First-principles data

compound; space group; system; functional; remark; ħω_p of the lowest plasmon (most conductive polarisation or polarisation average) [eV]
cubic Tc2TaHf; Fm-3m; -; r2SCAN, for the best-conducting or the mean polarisation; above a zero of ε1 at 1.50 eV that is too damped to count; 15.38
B8 beryllium telluride; -; -; r2SCAN+rVV10, for the best-conducting or the mean polarisation; above a zero of ε1 at 0.70 eV that is too damped to count; 17.98
rhombohedral PtTi3N; R-3c; -; r2SCAN+rVV10, for the best-conducting or the mean polarisation; above a zero of ε1 at 0.41 eV that is too damped to count; 13.78
tetragonal BiLaBa; I4/mmm; -; r2SCAN, for the best-conducting or the mean polarisation; above a zero of ε1 at 1.31 eV that is too damped to count; 9.99
cubic RhCr3N; Pm-3m; -; r2SCAN, for the best-conducting or the mean polarisation; above a zero of ε1 at 1.04 eV that is too damped to count; 11.23
YNi3Si2; P6/mmm; -; r2SCAN, for the best-conducting or the mean polarisation; above a zero of ε1 at 1.98 eV that is too damped to count; 18.33
cubic InPtNa2; F-43m; -; r2SCAN, for the best-conducting or the mean polarisation; above a zero of ε1 at 3.42 eV that is too damped to count; 6.03
half-Heusler PtMgSb; -; -; r2SCAN, for the best-conducting or the mean polarisation; -; 2.15
tetragonal Pr2SbO2; I4/mmm; wavelength: 555, thickness: 200; PBEsol, for the best-conducting or the mean polarisation; -; 1.92
hexagonal Al3Zr5N; P63/mcm; -; r2SCAN, for the best-conducting or the mean polarisation; above a zero of ε1 at 1.12 eV that is too damped to count; 16.05
hexagonal HgMg4SiB4; P-6m2; -; r2SCAN, for the best-conducting or the mean polarisation; above a zero of ε1 at 5.07 eV that is too damped to count; 16.04
CuHf4S8; F-43m; -; r2SCAN+rVV10, for the best-conducting or the mean polarisation; -; 0.89